Computed values

- SmPd2Si in Pnma: r2SCAN worst-axis ρ0λ 55.4 ×10⁻¹⁶ Ω m²
- Pd4Ge3Si in Pm: r2SCAN worst-axis ρ0λ 20.0 ×10⁻¹⁶ Ω m²